Simulation summary

## L12 FeNi₃
LDA results
volume of the unit cell (Z = 1): 40.82 Å³
volume per atom: 10.21 Å³

## monoclinic Al₅GaP₆ in C2/m, #12
GFN1-xTB (tight binding) results
volume of the unit cell: 425.2 Å³
number of formula units Z: 2

## orthorhombic TiHfN in Pmn2₁, #31
PET-OMAD-S (machine-learned potential) results
volume of the unit cell: 80.97 Å³
number of formula units Z: 2
volume per atom: 13.50 Å³

## Cu7Pb in Fm-3m
HSE results
volume of the unit cell: 440.8 Å³
number of atoms in the cell: 32
volume per atom: 13.77 Å³

## Zr2VNi4As4 in Pm
r²SCAN results
volume of the unit cell (11 atoms): 168.5 Å³
volume per atom: 15.32 Å³

## Hf2Ti2In in Pmmm
r²SCAN results
volume of the unit cell: 201.3 Å³
number of atoms in the cell: 10

## Bi3PdTa12O36 in P1
r²SCAN results
volume of the unit cell: 669.8 Å³
number of formula units Z: 1

## tetragonal Pb₃NiP₄ in I4̄2m, #121
MACE-MPA-0 (machine-learned potential) results
volume of the unit cell (16 atoms): 417.4 Å³

## tetragonal In₈NiMg₂ in P4/mmm, #123
r²SCAN results
volume of the unit cell (11 atoms): 250.9 Å³

## tetragonal Ta₂TiC₃ in I4/mmm, #139
GGA-PBEsol results
volume of the unit cell: 127.6 Å³
number of formula units Z: 2

## rhombohedral Li₄H₃ in R3̄m, #166
rev-vdW-DF2 results
volume of the unit cell (hexagonal axes): 200.8 Å³
number of formula units Z: 3
volume per atom: 9.560 Å³

## rhombohedral Sn₃NbS₇Se in R3m, #160
r²SCAN results
volume of the unit cell (hexagonal axes, Z = 3): 860.1 Å³